DFT results

crystal; symmetry; functional; result
FeNi₃; I4/mmm; DFT-PBEsol; "minority-spin electron-phonon coupling constant λ 0.43; minority-spin transport electron-phonon coupling constant 0.52"
Nb2MoSn; P42/mmc; PBEsol + spin-orbit coupling; "electron-phonon interaction constant λel-ph 0.43; relative contribution of the three lowest phonon branches to λ 15 %; superconducting Tc 0.63 K; Tc (anisotropic) 0.74 K; McMillan Tc 0.72 K; Allen–Dynes Tc 0.73 K"